{"compound": "WDyO4Cl", "space_group": "C2/m, monoclinic", "method": "DFT (r2SCAN)", "vibrational free energy (50 K) [meV/atom]": 61, "vibrational free energy (100 K) [meV/atom]": 58, "vibrational free energy (200 K) [meV/atom]": 44, "vibrational free energy (298 K) [meV/atom]": 21, "vibrational free energy (600 K) [meV/atom]": -85, "vibrational free energy (1000 K) [meV/atom]": -282}
{"compound": "K2S2O5", "space_group": "P21/m, monoclinic", "method": "DFT (r2SCAN)", "vibrational free energy (50 K) [meV/atom]": 71, "vibrational free energy (100 K) [meV/atom]": 67, "vibrational free energy (200 K) [meV/atom]": 51, "vibrational free energy (298 K) [meV/atom]": 28, "vibrational free energy (600 K) [meV/atom]": -80, "vibrational free energy (1000 K) [meV/atom]": -276}
{"compound": "zinc orthoarsenite", "space_group": "Pbam, orthorhombic", "method": "DFT (r2SCAN)", "vibrational free energy (50 K) [meV/atom]": 62, "vibrational free energy (100 K) [meV/atom]": 59, "vibrational free energy (200 K) [meV/atom]": 47, "vibrational free energy (298 K) [meV/atom]": 26, "vibrational free energy (600 K) [meV/atom]": -73, "vibrational free energy (1000 K) [meV/atom]": -260}
{"compound": "fluorite-type CoSi2", "space_group": "Fm-3m", "method": "DFT (r2SCAN)", "vibrational free energy (50 K) [meV/atom]": 54, "vibrational free energy (100 K) [meV/atom]": 53, "vibrational free energy (200 K) [meV/atom]": 45, "vibrational free energy (298 K) [meV/atom]": 29, "vibrational free energy (600 K) [meV/atom]": -61, "vibrational free energy (1000 K) [meV/atom]": -238}
{"compound": "TiNiF6", "space_group": "R-3, rhombohedral", "method": "r2SCAN+U", "vibrational free energy (50 K) [meV/atom]": 57, "vibrational free energy (100 K) [meV/atom]": 55, "vibrational free energy (200 K) [meV/atom]": 44, "vibrational free energy (298 K) [meV/atom]": 26, "vibrational free energy (600 K) [meV/atom]": -70, "vibrational free energy (1000 K) [meV/atom]": -254}
{"compound": "Ti2ScO5", "space_group": "Cc, monoclinic", "method": "r2SCAN+U", "vibrational free energy (50 K) [meV/atom]": 70, "vibrational free energy (100 K) [meV/atom]": 69, "vibrational free energy (200 K) [meV/atom]": 63, "vibrational free energy (298 K) [meV/atom]": 50, "vibrational free energy (600 K) [meV/atom]": -26, "vibrational free energy (1000 K) [meV/atom]": -183}